DFT results

With HSE06+SOC, we obtain for Zn0.0625Mg0.9375S0.75Se0.25/MgS on ZnSe(001) a CBO (MgS − Zn$_{0.0625}$Mg$_{0.9375}$S$_{0.75}$Se$_{0.25}$) of 0.137 eV, a VBO (Zn$_{0.0625}$Mg$_{0.9375}$S$_{0.75}$Se$_{0.25}$ − MgS) of 0.455 eV, a theoretical bandgap of Zn$_{0.0625}$Mg$_{0.9375}$S$_{0.75}$Se$_{0.25}$ of 3.95 eV and a theoretical bandgap of MgS of 4.54 eV.
With a dielectric-dependent hybrid+SOC, we obtain for a β-AlGa$_{0.75}$In$_{0.25}$O$_3$/β-Al$_{0.75}$In$_{0.5}$Ga$_{0.75}$O$_3$ heterostructure on β-Ga$_2$O$_3$(010) a CBO (β-Al0.75In0.5Ga0.75O3 − β-AlGa0.75In0.25O3) of -0.661 eV, a theoretical bandgap of β-AlGa0.75In0.25O3 of 5.733 eV and a theoretical bandgap of β-Al$_{0.75}$In$_{0.5}$Ga$_{0.75}$O$_3$ of 4.960 eV.
With HSE06+SOC, we obtain for a ZnTe$_{0.625}$Se$_{0.375}$/Mg$_{0.5625}$Zn$_{0.4375}$Se heterostructure on InP(001) a CBO (Mg0.5625Zn0.4375Se − ZnTe0.625Se0.375) of -0.120 eV, a VBO (ZnTe0.625Se0.375 − Mg0.5625Zn0.4375Se) of 1.107 eV, a theoretical bandgap of ZnTe0.625Se0.375 of 1.857 eV and a theoretical bandgap of Mg0.5625Zn0.4375Se of 2.843 eV.
Calculations on GaAs0.1875Sb0.8125/Al0.125Ga0.875Sb on InAs(110) with HSE06+SOC yield a CBO (Al$_{0.125}$Ga$_{0.875}$Sb − GaAs$_{0.1875}$Sb$_{0.8125}$) of 0.395 eV, a VBO (GaAs$_{0.1875}$Sb$_{0.8125}$ − Al$_{0.125}$Ga$_{0.875}$Sb) of -0.031 eV, a theoretical bandgap of GaAs$_{0.1875}$Sb$_{0.8125}$ of 0.377 eV and a theoretical bandgap of Al$_{0.125}$Ga$_{0.875}$Sb of 0.741 eV.